{"formula": "Hf1 S8 Tl3 Y3", "sg": "R3̄m", "xc": "r2SCAN+rVV10", "principal component of the electric field gradient at the thallium site [×10²¹ V/m²]": -8.95, "ηQ(Tl)": 0.09, "principal component of the electric field gradient at the yttrium site [×10²¹ V/m²]": 2.74, "ηQ(Y)": 0.18, "principal component of the electric field gradient at the hafnium site [×10²¹ V/m²]": 0.81, "ηQ(Hf)": 0.00}
{"formula": "As1 P1 Sn2 Sr2", "sg": "P4mm", "xc": "r2SCAN+rVV10", "principal component of the electric field gradient at the arsenic site [×10²¹ V/m²]": 18.6, "ηQ(As)": 0.00, "As NQCC (absolute value) [MHz]": 140, "highest pure quadrupole resonance frequency of arsenic [MHz]": 70.0, "principal component of the electric field gradient at the phosphorus site [×10²¹ V/m²]": 7.13, "ηQ(P)": 0.00}
{"formula": "C₁₅HClF₁₀N₂O₂", "sg": "Cmc2₁", "xc": "r2SCAN+rVV10", "principal component of the electric field gradient at the hydrogen site [×10²¹ V/m²]": 2.58, "ηQ(H)": 0.02, "H NQCC (absolute value) [MHz]": 0.178, "highest pure quadrupole resonance frequency of hydrogen [MHz]": 0.134, "principal component of the electric field gradient at the oxygen site [×10²¹ V/m²]": -14.8, "ηQ(O)": 0.02}
{"formula": "F12 Li1 Zn5", "sg": "Cmmm", "xc": "r²SCAN", "principal component of the electric field gradient at the lithium site [×10²¹ V/m²]": -0.08, "ηQ(Li)": 0.22, "Li NQCC (absolute value) [MHz]": 0.081, "highest pure quadrupole resonance frequency of lithium [MHz]": 0.041}
{"formula": "Ir2 Ni1 Si2 Y1", "sg": "Imma", "xc": "r²SCAN", "principal component of the electric field gradient at the silicon site [×10²¹ V/m²]": -3.38, "ηQ(Si)": 0.88}
{"formula": "Ag7 Mg2 Sb2 Zn1", "sg": "Cmmm", "xc": "r²SCAN", "principal component of the electric field gradient at the magnesium site [×10²¹ V/m²]": 0.36, "ηQ(Mg)": 0.14, "Mg NQCC (absolute value) [MHz]": 1.73, "highest pure quadrupole resonance frequency of magnesium [MHz]": 0.517, "principal component of the electric field gradient at the zinc site [×10²¹ V/m²]": -0.76, "ηQ(Zn)": 0.38}
{"formula": "Bi1 Cu2 O7 Sr2 Y1", "sg": "Ima2", "xc": "r2SCAN+U", "principal component of the electric field gradient at the strontium site [×10²¹ V/m²]": 4.00, "ηQ(Sr)": 0.21, "Sr NQCC (absolute value) [MHz]": 29.5, "highest pure quadrupole resonance frequency of strontium [MHz]": 4.91, "principal component of the electric field gradient at the yttrium site [×10²¹ V/m²]": -2.58, "ηQ(Y)": 0.13}
{"formula": "AuCu3-type YbIn₃", "xc": "r²SCAN", "principal component of the electric field gradient at the ytterbium site [×10²¹ V/m²]": 0.00, "principal component of the electric field gradient at the indium site [×10²¹ V/m²]": 9.25, "ηQ(In)": 0.00, "In NQCC (absolute value) [MHz]": 173, "highest pure quadrupole resonance frequency of indium [MHz]": 28.8}
{"formula": "Au1 Cu1 Ti1 Zr1", "sg": "P4mm", "xc": "r²SCAN", "principal component of the electric field gradient at the zirconium site [×10²¹ V/m²]": 2.98, "ηQ(Zr)": 0.00, "Zr NQCC (absolute value) [MHz]": 12.7, "highest pure quadrupole resonance frequency of zirconium [MHz]": 3.80, "principal component of the electric field gradient at the titanium site [×10²¹ V/m²]": 2.11, "ηQ(Ti)": 0.00}
{"formula": "AgAsS2", "sg": "Cc", "xc": "r²SCAN", "principal component of the electric field gradient at the silver site [×10²¹ V/m²]": -4.18, "ηQ(Ag)": 1, "principal component of the electric field gradient at the arsenic site [×10²¹ V/m²]": -19.0, "ηQ(As)": 0.30, "As NQCC (absolute value) [MHz]": 143, "highest pure quadrupole resonance frequency of arsenic [MHz]": 72.4}
{"formula": "Ag2 Cl6 Cr1 Na1", "sg": "P2₁/c", "xc": "r2SCAN+U", "principal component of the electric field gradient at the sodium site [×10²¹ V/m²]": 0.43, "ηQ(Na)": 0.94, "Na NQCC (absolute value) [MHz]": 1.07, "highest pure quadrupole resonance frequency of sodium [MHz]": 0.609, "principal component of the electric field gradient at the silver site [×10²¹ V/m²]": -5.37, "ηQ(Ag)": 0.36}
{"formula": "Ga1 Rh1 Ti2", "sg": "P4/mmm", "xc": "r²SCAN", "principal component of the electric field gradient at the titanium site [×10²¹ V/m²]": -2.00, "ηQ(Ti)": 0.56, "Ti NQCC (absolute value) [MHz]": 11.9, "highest pure quadrupole resonance frequency of titanium [MHz]": 2.48, "principal component of the electric field gradient at the rhodium site [×10²¹ V/m²]": 0.36, "ηQ(Rh)": 0.00}
{"formula": "Ba2 Pd1 Rh3 Sb4", "sg": "P4̄m2", "xc": "r²SCAN", "principal component of the electric field gradient at the barium site [×10²¹ V/m²]": 1.37, "ηQ(Ba)": 0.63, "Ba NQCC (absolute value) [MHz]": 7.83, "highest pure quadrupole resonance frequency of barium [MHz]": 4.17, "principal component of the electric field gradient at the palladium site [×10²¹ V/m²]": 3.77, "ηQ(Pd)": 0.00}
{"formula": "Ag2Zn2Al3", "sg": "P21/c", "xc": "r²SCAN", "principal component of the electric field gradient at the silver site [×10²¹ V/m²]": 3.85, "ηQ(Ag)": 0.36, "principal component of the electric field gradient at the zinc site [×10²¹ V/m²]": 1.61, "ηQ(Zn)": 0.82, "Zn NQCC (absolute value) [MHz]": 4.75, "highest pure quadrupole resonance frequency of zinc [MHz]": 1.29}
{"formula": "As1 La8 S3 Se4", "sg": "R3̄m", "xc": "r2SCAN+rVV10", "principal component of the electric field gradient at the arsenic site [×10²¹ V/m²]": 0.33, "ηQ(As)": 0.00, "As NQCC (absolute value) [MHz]": 2.45, "highest pure quadrupole resonance frequency of arsenic [MHz]": 1.23, "principal component of the electric field gradient at the sulfur site [×10²¹ V/m²]": -0.35, "ηQ(S)": 0.82}
{"formula": "Sr3Sc2IrO9", "sg": "P-3m1", "xc": "r²SCAN", "principal component of the electric field gradient at the scandium site [×10²¹ V/m²]": 0.15, "ηQ(Sc)": 0.03, "Sc NQCC (absolute value) [MHz]": 0.798, "highest pure quadrupole resonance frequency of scandium [MHz]": 0.171}
{"formula": "Li4RhNbO6", "sg": "C2", "xc": "r²SCAN", "principal component of the electric field gradient at the rhodium site [×10²¹ V/m²]": -2.51, "ηQ(Rh)": 0.04, "principal component of the electric field gradient at the niobium site [×10²¹ V/m²]": -1.72, "ηQ(Nb)": 0.76, "Nb NQCC (absolute value) [MHz]": 13.3, "highest pure quadrupole resonance frequency of niobium [MHz]": 2.11}
{"formula": "B6 Ta4 Ti1", "sg": "Cmmm", "xc": "r²SCAN", "principal component of the electric field gradient at the titanium site [×10²¹ V/m²]": -1.95, "ηQ(Ti)": 0.90, "Ti NQCC (absolute value) [MHz]": 11.7, "highest pure quadrupole resonance frequency of titanium [MHz]": 2.28}
{"formula": "O12 Sb1 Y6", "sg": "R3̄", "xc": "r²SCAN", "principal component of the electric field gradient at the yttrium site [×10²¹ V/m²]": -7.68, "ηQ(Y)": 0.50, "principal component of the electric field gradient at the antimony site [×10²¹ V/m²]": 6.34, "ηQ(Sb)": 0.00, "Sb NQCC (absolute value) [MHz]": 83.3, "highest pure quadrupole resonance frequency of antimony [MHz]": 25.0}
{"formula": "Zr12Al3Sb", "sg": "Pmmm", "xc": "r²SCAN", "principal component of the electric field gradient at the antimony site [×10²¹ V/m²]": 1.29, "ηQ(Sb)": 0.25, "Sb NQCC (absolute value) [MHz]": 16.9, "highest pure quadrupole resonance frequency of antimony [MHz]": 5.00}
{"formula": "Ba1 Ga1 Gd1 O7 Zn3", "sg": "P6₃mc", "xc": "r²SCAN", "principal component of the electric field gradient at the barium site [×10²¹ V/m²]": -2.10, "ηQ(Ba)": 0.00, "Ba NQCC (absolute value) [MHz]": 12.0, "highest pure quadrupole resonance frequency of barium [MHz]": 6.00, "principal component of the electric field gradient at the gadolinium site [×10²¹ V/m²]": -0.63, "ηQ(Gd)": 0.00}
{"formula": "Ir3 Mn1 Zn2", "sg": "Cmmm", "xc": "r²SCAN", "principal component of the electric field gradient at the manganese site [×10²¹ V/m²]": -0.38, "ηQ(Mn)": 0.53, "Mn NQCC (absolute value) [MHz]": 3.05, "highest pure quadrupole resonance frequency of manganese [MHz]": 0.870}
{"formula": "Ba2 Se5 Sn1 Zn1", "sg": "Cmc2₁", "xc": "r2SCAN+rVV10", "principal component of the electric field gradient at the zinc site [×10²¹ V/m²]": 5.48, "ηQ(Zn)": 0.55, "Zn NQCC (absolute value) [MHz]": 16.2, "highest pure quadrupole resonance frequency of zinc [MHz]": 4.60, "principal component of the electric field gradient at the tin site [×10²¹ V/m²]": -10.1, "ηQ(Sn)": 0.25}
{"formula": "Au5 Cu4 Ge1", "sg": "P4/mmm", "xc": "r²SCAN", "principal component of the electric field gradient at the germanium site [×10²¹ V/m²]": 3.67, "ηQ(Ge)": 0.00, "Ge NQCC (absolute value) [MHz]": 17.4, "highest pure quadrupole resonance frequency of germanium [MHz]": 2.90}